Computed values

At the r²SCAN level, PbGeO$_4$ in Pnc2, no. 30 shows an atomic volume of 11 Å3/atom.
According to r2SCAN+rVV10, Rb$_2$CuBr$_2$Cl$_4$ in I4/mmm, no. 139 has an electron mass m* in the basal (ab) plane of 4.1 m_0 and a conduction-band effective mass along c of 0.31 m_0.
At the r²SCAN level, MgHg$_5$SeTe$_5$ in P3m1, no. 156 (-2.25% strain along the [1$\bar{1}$00] axis, no transverse cell relaxation) shows a refractive index n (λ = 193 nm) of 1.708 and an imaginary part of the refractive index at 193 nm of 2.122.
According to r2SCAN+rVV10, glassy 76.8SiO$_2$-8.1P$_2$O$_5$-15.1MgO (mol%) (remark: a learned potential made the glass) has a harmonic vibrational heat capacity per unit mass at 100 K of 0.271 J g⁻¹ K⁻¹, a harmonic vibrational heat capacity per unit mass at 150 K of 0.424 J g⁻¹ K⁻¹, a harmonic vibrational heat capacity per unit mass at 200 K of 0.553 J g⁻¹ K⁻¹, a harmonic vibrational heat capacity per unit mass at 250 K of 0.660 J g⁻¹ K⁻¹, a harmonic vibrational heat capacity per unit mass at 300 K of 0.749 J g⁻¹ K⁻¹ and a harmonic vibrational heat capacity per unit mass at 400 K of 0.885 J g⁻¹ K⁻¹.
At the r²SCAN level, Co4Al13 in C2/m shows a Pugh ratio (K/G) of 1.83, a longitudinal sound velocity of 7.40 km s⁻¹, a S-wave velocity V$_S$ of 4.16 km s⁻¹, an average elastic wave velocity v$_m$ of 4.63 km s⁻¹, a Debye temperature T$_D$ of 572 K and a minimum lattice contribution to the thermal conductivity of 1.5 W/m·K.
At the GGA-PBEsol level, a sheet of Ga2Sb2STe5 shows a ⟨d$_{NN}$⟩ of 2.755 Å, a z$_{max}$ − z$_{min}$ of the atomic positions of 6.886 Å, a length of lattice vector a of 4.017 Å, a lattice parameter b of 6.959 Å and a ⟨d⟩ from the Ga site to its 6 NNs of 2.830 Å.
At the r2SCAN+rVV10 with HSE06 band edges level, Au(100) on ZnSb$_2$O$_6$(100) (remark: this method failed a lab check: a barrier's change between two metals on one substrate) shows an E$_c$ − E$_F$ at the interface of -0.0564 eV and an E$_F$ − E$_v$ at the interface of 2.87 eV.
According to r²SCAN, KVO$_2$(SO$_4$) in P2$_1$2$_1$2$_1$, no. 19 has a max. EO coefficient r$_{ij}$ of 0.54 pm/V, a max. electro-optic FOM (n³r) of 3.10 pm/V and a maximum n³r/ε with ε along the applied field of 0.44 pm/V.